{"compound": "Cu2CrS4", "space_group": "I-42m", "method": "r2SCAN with spin–orbit coupling", "remark": "The undoped crystal's own electrons and holes change the coefficient by 10 μV/K or more up to 10¹⁹ per cm³ at 600 K and up to 10²⁰ at 900 K, and the second set's often at heavier doping and lower temperature too. Those values hang on the gap, and on giving electrons and holes the same relaxation time. r2SCAN usually makes a gap too narrow. HSE06 gives these bands a gap of 1.15 eV", "Seebeck coefficient S_a of the undoped material at 300 K [uV/K]": 458, "Seebeck coefficient S_a of the undoped material at 600 K [uV/K]": 271, "Seebeck coefficient S_a of the undoped material at 900 K [uV/K]": 206, "intrinsic S_cc(300 K) [uV/K]": -776, "intrinsic S_cc(600 K) [uV/K]": -266, "intrinsic S_cc(900 K) [uV/K]": -6}
{"compound": "AgSn2Se3S", "space_group": "R-3m", "method": "r2SCAN+rVV10", "density of states at the Fermi energy [per eV per atom]": 0.43}
{"compound": "As2La2MnO2Zn", "space_group": "#115", "method": "r2SCAN", "isochoric specific heat capacity (298 K) [J/(g K)]": 0.313}
{"compound": "junction between In0.25Al0.0625Ga0.6875As0.1875Sb0.8125 and In0.25Al0.0625Ga0.6875Sb, coherently strained to (001)-oriented GaSb", "method": "HSE06 with spin–orbit coupling", "CBO (second layer relative to the first layer) [eV]": 0.208, "VBO (first layer relative to the second layer) [eV]": -0.136, "calculated energy gap of the first layer [eV]": 0.413, "calculated energy gap of the second layer [eV]": 0.484}
{"compound": "O7PbTi3", "space_group": "#11", "method": "HSE06, on the structure from r2SCANh, of the electrons alone, at long wavelengths", "index of refraction calculated with HSE06": 2.318, "birefringence at the HSE06 level": 0.075}
{"compound": "C6H9Br2IN2", "space_group": "#2", "method": "r2SCAN+rVV10", "C 2p electron count per atom (filled states)": 2.8, "occupied C 2p band center relative to the valence band maximum [eV]": -5.27, "H 1s electron count per atom (filled states)": 0.6, "occupied H 1s band center relative to the valence band maximum [eV]": -6.25, "N 2p electron count per atom (filled states)": 3.7, "occupied N 2p band center relative to the valence band maximum [eV]": -6.39}
{"compound": "Hf2Mo2V", "space_group": "#166", "system": "+1.2% uniaxial strain along [11-20]", "method": "r2SCAN", "average transverse strain [%]": -0.429}
{"compound": "MnSi2V5", "space_group": "#115", "method": "r2SCAN", "remark": "metallic, and in good metals electrons carry most of the heat", "B/G ratio": 1.41, "speed of sound (longitudinal) [km s⁻¹]": 7.50, "transverse wave speed c_T [km s⁻¹]": 4.52, "Debye velocity [km s⁻¹]": 5.00, "characteristic Debye temperature Θ [K]": 643, "minimum phonon thermal conductivity [W/(m K)]": 1.7}